Simulation summary

r²SCAN+rVV10 with HSE06 band edges predicts that Vac(Cd) in Cd3ZnSe4 (P-43m, cubic) (in the growth that favours it most) (remark: further charges may be stable) has a defect formation energy at the valence band maximum (q = +2) of 1.60 eV, a defect formation energy at the valence band maximum (q = 0) of 2.17 eV, a defect formation energy at the valence band maximum (q = -1) of 2.52 eV and a defect formation energy at the valence band maximum (q = -2) of 3.44 eV. r²SCAN+rVV10 with HSE06 band edges predicts that Mg(Ga) in CdGaSbSe (R3m, rhombohedral) (in the growth that favours it most) has a defect formation energy at the valence band maximum (q = 0) of 1.65 eV and a defect formation energy at the valence band maximum (q = -1) of 1.68 eV. r²SCAN+rVV10 with HSE06 band edges predicts that Te(Sb) in SrSbS2F (P-1, triclinic) (site 2i at 0.23 0.96 0.37, in the growth that favours it most) has a defect formation energy at the valence band maximum (q = +1) of -1.01 eV and a defect formation energy at the valence band maximum (q = -1) of 1.69 eV. r²SCAN with HSE06 band edges predicts that N(O) in Mg6ZrO8 (Fm-3m, cubic) (site 8c at 0.25 0.25 0.25, in the growth that favours it most) (remark: The perfect crystal gains by a distortion that a defect or a carrier set off in another calculation, so it is probably unstable at 0 K, and these numbers are for the undistorted form) has a defect formation energy at the valence band maximum (q = +1) of 1.55 eV, a defect formation energy at the valence band maximum (q = 0) of 2.59 eV and a defect formation energy at the valence band maximum (q = -1) of 4.81 eV. r²SCAN with HSE06 band edges gives Zr(Y) in LaYZn2As2O2 (P4mm, tetragonal) (in the growth that favours it most) a defect formation energy at the valence band maximum (q = +1) of 0.08 eV and a defect formation energy at the valence band maximum (q = 0) of 1.33 eV. r²SCAN with HSE06 band edges predicts that F(O) in K4(H2P2O7)2·H2O (C2/c, monoclinic) (site 4e at 0 0.5 0.25, in the growth that favours it most) has a defect formation energy at the valence band maximum (q = +1) of -2.68 eV and a defect formation energy at the valence band maximum (q = -1) of 6.19 eV. r²SCAN+rVV10 with HSE06 band edges gives Vac(Mg) in Ba2MgAs2 (Cmc21, orthorhombic) (in the growth that favours it most) a defect formation energy at the valence band maximum (q = -1) of 2.41 eV and a defect formation energy at the valence band maximum (q = -2) of 2.66 eV. r²SCAN with HSE06 band edges gives La vacancy in LaAlO3 (Cmcm) (site 4a at 0 0 0, in the growth that favours it most) a defect formation energy at the valence band maximum (q = +3) of 5.34 eV, a defect formation energy at the valence band maximum (q = +2) of 5.72 eV, a defect formation energy at the valence band maximum (q = -1) of 8.85 eV, a defect formation energy at the valence band maximum (q = -2) of 9.67 eV and a defect formation energy at the valence band maximum (q = -3) of 12.07 eV. r²SCAN+rVV10 with HSE06 band edges gives Se vacancy in MgHgSe2 (P3m1) (site 1a at 0 0 0.63, in the growth that favours it most) a defect formation energy at the valence band maximum (q = +2) of -0.17 eV, a defect formation energy at the valence band maximum (q = 0) of 1.04 eV, a defect formation energy at the valence band maximum (q = -1) of 2.56 eV and a defect formation energy at the valence band maximum (q = -2) of 4.00 eV. r²SCAN with HSE06 band edges predicts that Al(C) in 10H-SiC (P3m1, trigonal) (site 1b at 1/3 2/3 0.18, in the growth that favours it most) has a defect formation energy at the valence band maximum (q = +2) of 5.02 eV, a defect formation energy at the valence band maximum (q = +1) of 5.87 eV and a defect formation energy at the valence band maximum (q = -1) of 9.70 eV. r²SCAN with HSE06 band edges predicts that Pd(i) in tetragonal PdS (in the growth that favours it most) (remark: further charges may be stable) has a defect formation energy at the valence band maximum (q = +3) of 0.33 eV, a defect formation energy at the valence band maximum (q = +2) of 0.62 eV and a defect formation energy at the valence band maximum (q = +1) of 0.77 eV. r²SCAN with HSE06 band edges predicts that Vac(Zn) in Zn8Se7S (F-43m, cubic) (site 16e at 0.62 0.62 0.62, in the growth that favours it most) has a defect formation energy at the valence band maximum (q = +2) of 1.84 eV, a defect formation energy at the valence band maximum (q = +1) of 2.96 eV, a defect formation energy at the valence band maximum (q = 0) of 2.42 eV, a defect formation energy at the valence band maximum (q = -1) of 2.48 eV and a defect formation energy at the valence band maximum (q = -2) of 3.48 eV.